{"compound": "cubic nickel monoaluminide (110)/orthorhombic strontium stannate (001) interface", "method": "r²SCAN+rVV10", "minimum interfacial distance [angstrom]": 1.84, "interface dipole barrier [eV]": 1.16}
{"compound": "cubic Laves phase YRh2(100)/monoclinic HZO(001) [ferroelectric hafnia (100)] interface", "method": "r²SCAN+rVV10", "minimum interfacial distance [angstrom]": 2.19, "interface dipole barrier [eV]": -0.79}
{"compound": "tetragonal niobium arsenide (001)/ReO3-type uranium trioxide (110) interface", "method": "r²SCAN+rVV10", "minimum interfacial distance [angstrom]": 1.87}
{"compound": "tetragonal titanium aluminide (001)/rhombohedral silver indium oxide (01-12) interface", "method": "r²SCAN+rVV10", "minimum interfacial distance [angstrom]": 1.84, "interface dipole barrier [eV]": 0.314}